[DFT (PBE)] TaTiN2 (tantalum titanium nitride) (#44): volume of the conventional unit cell (Z = 2) = 82.99 Å³
[DFT (PBEsol)] Bi2OSe2 (#129): volume of the conventional unit cell (Z = 2) = 236.4 Å³, volume per atom = 23.64 Å³
[r2SCAN meta-GGA] Li4MgNiSn2 (Pmm2): volume of the conventional unit cell = 131.0 Å³, number of atoms in the cell = 8, volume per atom = 16.37 Å³
[HSE06 hybrid DFT] Cs2AgMnCl6 (cesium silver manganese chloride) (#139): volume of the conventional unit cell = 570.6 Å³, number of formula units Z = 2, volume per atom = 28.53 Å³
[DFT (PBE)] Sm-Co-Ga compound Sm4Co3Ga16 (#123): volume of the conventional unit cell (23 atoms) = 416.8 Å³
[r²SCAN+rVV10] CsRbNaP (cesium rubidium sodium phosphide) (#164): volume of the conventional unit cell (8 atoms) = 281.7 Å³
[r²SCAN+U] Mn2O3(OH) (#46): volume of the conventional unit cell (Z = 4) = 287.0 Å³
[r2SCAN meta-GGA] HfZrTaO6 (hafnium zirconium tantalum oxide) (#63): volume of the conventional unit cell (36 atoms) = 382.9 Å³, volume per atom = 10.64 Å³
[r2SCAN meta-GGA] LuTcMn2B2 (lutetium technetium manganese boride) (#65): volume of the conventional unit cell (12 atoms) = 153.0 Å³, volume per atom = 12.75 Å³
[PET-MAD-S 1.6 (machine-learned potential)] Ba3CaTe4 (barium calcium telluride) (#65): volume of the conventional unit cell = 653.4 Å³, number of formula units Z = 2, volume per atom = 40.84 Å³
[DFT-LDA] SrGe2Te3 (#164): volume of the conventional unit cell (Z = 1) = 171.6 Å³, volume per atom = 28.60 Å³
[HSE06+D3(BJ)] W2VS5Te (#156): volume of the conventional unit cell = 158.1 Å³, number of formula units Z = 1, volume per atom = 17.57 Å³
[r2SCAN meta-GGA] TiIrCu4 (F-43m): volume of the conventional unit cell (24 atoms) = 298.6 Å³
[r2SCAN meta-GGA] HoMoO4Cl (C2/m): volume of the conventional unit cell = 475.7 Å³, number of atoms in the cell = 28, volume per atom = 16.99 Å³
[r2SCAN meta-GGA] Nb-Co-In compound Nb4Co2In5 (#10): volume of the conventional unit cell (11 atoms) = 205.1 Å³
[DFT (PBE)] Sr2ZrTiO6 (strontium zirconium titanium oxide) (#87): volume of the conventional unit cell (20 atoms) = 266.4 Å³
[r²SCAN+U] CaZnMn(AsO4)2(OH)·H2O (#1): volume of the conventional unit cell (Z = 1) = 187.0 Å³
[optB88-vdW] Nb-Ti-Rh compound Nb3TiRh2 (#99): volume of the conventional unit cell = 100.0 Å³, number of formula units Z = 1
[r2SCAN meta-GGA] Fe2Se3S (Pm): volume of the conventional unit cell = 94.32 Å³, number of atoms in the cell = 6, volume per atom = 15.72 Å³
[DFT-LDA] Cd2ZnSe3 (cadmium zinc selenide) (#156): volume of the conventional unit cell (6 atoms) = 150.5 Å³, volume per atom = 25.09 Å³
[PET-OMat-S (machine-learned potential)] Sr2SbNbTe6 (#164): volume of the conventional unit cell (Z = 1) = 368.1 Å³
[HSE06 hybrid DFT] KAg3ZrSe2S2 (Cmm2): volume of the conventional unit cell (18 atoms) = 520.4 Å³
[r²SCAN+D4] Ce-Sn compound CeSn3 (#221): volume of the conventional unit cell (4 atoms) = 103.9 Å³
[DFT (PBEsol)] Y-Zr-In compound YZr5In6 (#71): volume of the conventional unit cell = 523.7 Å³, number of atoms in the cell = 24
[DFT (PBE)] CdMoTeO6 (P-421m): volume of the conventional unit cell = 270.5 Å³, number of formula units Z = 2
[DFT (PBE)] Pt3CoSi4 (Cmc21): volume of the conventional unit cell = 466.4 Å³, number of atoms in the cell = 32
[DFT (PBEsol)] RbNaPdC2 (rubidium sodium palladium carbide) (#156): volume of the conventional unit cell (5 atoms) = 113.6 Å³, volume per atom = 22.72 Å³
[r2SCAN meta-GGA] K4LiSn2N3 (potassium lithium tin nitride) (#92): volume of the conventional unit cell (Z = 8) = 2346 Å³, volume per atom = 29.33 Å³
[DFT (PBEsol)] Zr2MoPt (Fm-3m): volume of the conventional unit cell (16 atoms) = 285.0 Å³, volume per atom = 17.81 Å³
[PET-MAD-S 1.6 (machine-learned potential)] KAlMo2O8 (potassium aluminum molybdenum oxide) (#164): volume of the conventional unit cell = 188.6 Å³, number of formula units Z = 1
[HSE06 hybrid DFT] Li2HgSiSe4 (#82): volume of the conventional unit cell = 390.3 Å³, number of formula units Z = 2
[PET-OMat-S+D3(BJ) (machine-learned potential)] zinc blende ZnS (#216): volume of the conventional unit cell = 155.7 Å³, number of atoms in the cell = 8